compound	symmetry	system	method	remark	net magnetization [Bohr magnetons per atom]
VFePt2	Pmmn	(100) surface, 8.6 Å film	BEEF-vdW	doubtful	0.4
Cl₃RbV	No. 194	-	r2SCAN+U+rVV10	-	0.0
Ba₂CCl₂N₂	No. 12	-	DFT-HSE06	-	0.0
Mn₁₂P₇	No. 174	-	DFT-r2SCAN	-	0.0
TaRuCoGa	F-43m	+1% biaxial strain in the (111) plane	DFT-r2SCAN	-	0.3
O₂₇PbSr₂₆	No. 225	-	r2SCAN0	-	0.0
ordered Hf₀.₅Zr₀.₅N	No. 123	-	DFT-PBEsol	-	0.0
H₄Ni₄Ta	No. 87	-	DFT-PBEsol	-	0.0
CoCu₃Mg₄	No. 123	-	HSEsol	-	0.2
GeScTa	No. 129	-	r2SCAN+rVV10	-	0.2
Fe11O12	P-1	-	r2SCAN+U	-	0.0
Cr₄GaNiS₈	No. 216	-	vdW-DF	-	0.8
CrCu₃F₁₂Rb₂	No. 12	-	r2SCAN+U	-	0.1
alpha-AgSbS2	C2/c	-	DFT-r2SCAN	-	0.0
GaRh₅Ti₂	No. 55	-	DFT-r2SCAN	-	0.0
CrFe₅Ti₆	No. 71	-	DFT-r2SCAN	-	0.3